{"formula": "monoclinic Al₃BS₆", "sg": "C2", "xc": "r²SCAN", "volume [Å³ per atom]": 19.5}
{"formula": "tetragonal FeLiP", "sg": "P4/nmm", "case": "spin polarization neglected", "xc": "r²SCAN", "volume [Å³ per atom]": 13.1}